First-principles data

compound, space group, case, functional, remark, result
Ti2Pd3In, P-3m1, "Zn_Pd (next to 1 In, 6 Pd and 7 Ti), 1 in 18", DFT-r2SCAN, -, energy of substitution 0.37 eV
KPtIr2O6, Cmmm, -, DFT-PBEsol, -, average volume per atom 11.9 Å^3/atom
Mn2CoMg, F-43m, -, SevenNet-0 (machine-learned potential), not the ground state, minimum optical phonon frequency ω_min at the Γ point (imaginary modes negative) 141.6 cm⁻¹
K3InBi2, Ibam, -, r2SCAN+rVV10, -, mean K Bader volume 26.8 Å³; mean In Bader volume 27.9 Å³; mean Bi Bader volume 67.6 Å³
KTaBr3Cl3, R3m, -, r2SCAN+rVV10, -, heat of formation -1.55 eV atom⁻¹
La5Pd5Au2, C2/m, -, DFT-r2SCAN, -, mean La Bader volume 22.7 Å³; mean Pd Bader volume 26.1 Å³; mean Au Bader volume 26.1 Å³
Rb2SrPuBr8, P2/m, -, r2SCAN+rVV10 shifted to the HSE06 gap, -, "index of refraction at 30° to the a-axis for a wavelength of 589 nm 1.65; RI at 589 nm (along b) 1.71; n (λ = 589 nm, E at 28° to c) 1.84"
BaSrGe, Pnma, holes in the valence band, HSE06+SOC, -, peak thermoelectric power factor per relaxation time at room temperature 4.2 ×10¹⁰ W/(m K² s)